Computed values

Q: What does SOGGA11 give for Cd3Hg2S3Te2 in I-4m2 (+2.4% uniaxial strain along [001])?
A: The energy relative to the unstrained cell is 1.371 meV/atom and the uniaxial stress, positive in tension is 0.687 GPa.

Q: What does r2SCAN with HSE06 band edges give for $\mathrm{C_{P}}$ in BeCdGe$_2$P$_4$ in I$\bar{4}$, tetragonal (at the allowed chemical potentials that minimize its formation energy)?
A: The formation energy with Fermi level in mid gap is 2.04 eV.

Task: estimate the r2SCAN+rVV10 result for Ba$_2$SrBi$_2$ in Cmc2$_1$, orthorhombic (remark: without LO-TO splitting).
Answer: highest zone-center phonon frequency 143 cm-1

Task: estimate the r2SCAN result for germanium selenide in R3m, rhombohedral.
Answer: distance to the next valence band 2.05 eV